| crystal | symmetry | method | remark | result |
|---|---|---|---|---|
| B20 GeRu | - | MACE-MPA-0 (a learned potential that was trained on PBE), at its own relaxed structure and not DFT's | - | conventional cell volume (8 atoms) 117.0 Å³ |
| cubic tricobalt tetraselenide | - | DFT-r2SCAN | - | conventional cell volume 995.1 Å³; number of formula units Z 8 |
| KNi2Se2 | I4/mmm | DFT-HSE06 | doubtful: it relaxed to a cell whose proportions differ from the given one's by over 8% | conventional cell volume (10 atoms) 205.3 Å³ |
| AgGaSc | P-6m2 | OFR2 | - | conventional cell volume (3 atoms) 53.78 Å³ |
| IORb3 | Pm-3m | SevenNet-0 (machine-learned potential) | - | conventional cell volume 179.1 Å³; number of atoms in the cell 5 |
| Co2Cu5 | Immm | DFT-r2SCAN | doubtful | conventional cell volume (14 atoms) 159.9 Å³; volume per atom 11.42 Å³ |
| CdCoDy4 | F-43m | DFT-r2SCAN | - | conventional cell volume (Z = 16) 2368 Å³ |
| Mg6SiAl | P4/mmm | optB88-vdW | - | conventional cell volume (8 atoms) 160.3 Å³; volume per atom 20.04 Å³ |
| CdF2H6N2 | C2 | r²SCAN+D4 | - | conventional cell volume (Z = 2) 178.0 Å³ |
| BaNi4Si4Sr3 | I4mm | DFT-PBEsol | - | conventional cell volume 557.7 Å³; number of formula units Z 2 |
| H2Na2O | R3m | DFT-r2SCAN | - | conventional cell volume (hexagonal axes, Z = 3) 218.2 Å³ |
| CdLa3O | Pm-3m | MACE-MPA-0 (machine-learned potential) | - | conventional cell volume (Z = 1) 129.0 Å³; volume per atom 25.80 Å³ |
| Ga2IrRuSr | I-4m2 | PET-OMat-S (machine-learned potential) | - | conventional cell volume 197.0 Å³; number of atoms in the cell 10; volume per atom 19.70 Å³ |
| CGeSn2 | P3m1 | DFT (LDA) | - | conventional cell volume 248.8 Å³; number of atoms in the cell 12 |
| Pb2CoNbO6 | Fm-3m | DFT-r2SCAN | - | conventional cell volume 479.2 Å³; number of formula units Z 4; volume per atom 11.98 Å³ |
| AgLa | Pm-3m | DFT-PBEsol | - | conventional cell volume (2 atoms) 52.89 Å³; volume per atom 26.44 Å³ |
| titanium orthosilicate | Pnc2 | r²SCAN+D3(BJ)-ATM | - | conventional cell volume 105.9 Å³; number of formula units Z 2 |
| GaLiY3 | Cmcm | DFT-r2SCAN | - | conventional cell volume 583.2 Å³; number of atoms in the cell 20 |
| Ac2HfN2Se2 | I4/mmm | DFT-HSE06 | - | conventional cell volume 296.1 Å³; number of formula units Z 2 |
| InTi6Zn5 | Immm | DFT-r2SCAN | - | conventional cell volume 384.7 Å³; number of atoms in the cell 24 |
| Al2PSb | R3m | DFT-PBEsol | - | conventional cell volume (hexagonal axes) 589.4 Å³; number of atoms in the cell 24 |
| MgO4Zn3 | Amm2 | PET-OMat-S (machine-learned potential) | - | conventional cell volume 206.8 Å³; number of formula units Z 2; volume per atom 12.92 Å³ |
| AsPdRu | F-43m | optB88-vdW | - | conventional cell volume 198.7 Å³; number of atoms in the cell 12; volume per atom 16.56 Å³ |
| CaNi4GeP2 | P4/mmm | DFT-PBEsol | - | conventional cell volume 108.3 Å³; number of formula units Z 1 |
| scandium disilicide | P21/m | r²SCAN+D3(BJ) | - | conventional cell volume (6 atoms) 98.87 Å³ |
| Cu7Si2 | P-3m1 | MS2 | - | conventional cell volume (9 atoms) 104.4 Å³; volume per atom 11.60 Å³ |
| Ba4BiOSb | I4mm | DFT-PBEsol | - | conventional cell volume (Z = 2) 501.2 Å³ |
| ZrTaSi2 | R-3m | DFT-PBE | - | conventional cell volume (hexagonal axes, Z = 3) 219.3 Å³ |
| Mg4N4Th | P2/c | DFT-r2SCAN | - | conventional cell volume (Z = 2) 261.4 Å³ |
| aluminum arsenite | P-31c | r²SCAN+D4 | - | conventional cell volume 247.6 Å³; number of atoms in the cell 20 |
| face-centered cubic gold | - | EAM (force field) | - | conventional cell volume 71.63 Å³; number of atoms in the cell 4 |
| A-type Y2O3 | P-3m1 | DFT-PBEsol | - | conventional cell volume 66.60 Å³; number of atoms in the cell 5 |